Formula, Symmetry, Method, Computed E_gap [eV]
orthorhombic CeCo2GeN, No. 63, r2SCAN, 0.0